NpMoC$_{2}$ in Pnma, No. 62 / r2SCAN / unit cell volume (16 atoms) 205.4 Å³ / volume per atom 12.84 Å³
Sr$_{2}$OsH$_{6}$ in Fm-3m, No. 225 / r2SCAN+D3 / unit cell volume 433.8 Å³ / number of formula units Z 4 / volume per atom 12.05 Å³
Ti$_{3}$CoSi$_{4}$ in Pm, No. 6 / PBE / unit cell volume 112.6 Å³ / number of formula units Z 1 / volume per atom 14.07 Å³
YIr in Cmcm, No. 63 / r2SCAN / unit cell volume (8 atoms) 173.4 Å³ / volume per atom 21.67 Å³
ZnAl$_{4}$Sb$_{4}$S in R3m, No. 160 / HSE06 / unit cell volume (hexagonal axes, 30 atoms) 830.2 Å³
wurtzite GaSb / PET-OMAD-S (machine-learned potential) / unit cell volume (4 atoms) 114.0 Å³
BaSr$_{3}$Mn$_{4}$O$_{12}$ in P-6m2, No. 187 / r2SCAN+U / unit cell volume 239.2 Å³ / number of formula units Z 1 / volume per atom 11.96 Å³
Y$_{4}$Se$_{3}$O$_{4}$ in Amm2, No. 38 / PBEsol0 / unit cell volume (Z = 2) 383.4 Å³
BaGeF4 in P4/mmm / MS1 / unit cell volume (Z = 1) 100.4 Å³
HfAl$_{2}$ in I4/mmm, No. 139 / PBEsol / unit cell volume (Z = 2) 105.0 Å³
Ag$_{2}$ICl in R32, No. 155 / r2SCAN / unit cell volume (hexagonal axes) 1391 Å³ / number of formula units Z 9 / volume per atom 38.65 Å³
Cr5B6 in Cmmm / r2SCAN / unit cell volume (Z = 2) 177.8 Å³
BiAlO$_{3}$ in R3m, No. 160 / PET-OMat-S (machine-learned potential) / unit cell volume (hexagonal axes, 15 atoms) 172.5 Å³
Al$_{2}$SbAs in P-4m2, No. 115 / r2SCAN+rVV10 / unit cell volume 103.3 Å³ / number of formula units Z 1
Sc$_{3}$S$_{4}$ in Cmmm, No. 65 / r2SCAN / unit cell volume 279.2 Å³ / number of atoms in the cell 14
ScGaN2 in P4mm / PBEsol / unit cell volume 124.6 Å³ / number of formula units Z 3
Ta4Ir5P5 in I-4 / PBEsol / unit cell volume (Z = 2) 493.1 Å³
CoNi$_{5}$Cu$_{10}$ in Cmmm, No. 65 / PET-OMat-S (machine-learned potential) / unit cell volume (32 atoms) 363.7 Å³
Pr$_{4}$Lu$_{2}$O$_{9}$ in C2/m, No. 12 / r2SCAN / unit cell volume (Z = 2) 457.5 Å³ / volume per atom 15.25 Å³
Li$_{8}$N$_{2}$Te in I4$_{1}$md, No. 109 / r2SCAN / unit cell volume 523.6 Å³ / number of formula units Z 4 / volume per atom 11.90 Å³
PbHgZnSe$_{3}$ in P3m1, No. 156 / PBEsol / unit cell volume (Z = 1) 175.7 Å³
In$_{3}$AlP$_{3}$N in Pmm2, No. 25 / r2SCAN / unit cell volume (8 atoms) 168.6 Å³
Cr$_{2}$GaC in P6$_{3}$/mmc, No. 194 / r2SCAN+rVV10 / unit cell volume 93.92 Å³ / number of atoms in the cell 8 / volume per atom 11.74 Å³
BaPt$_{4}$In in F-43m, No. 216 / SCAN+rVV10 / unit cell volume (Z = 4) 455.7 Å³ / volume per atom 18.99 Å³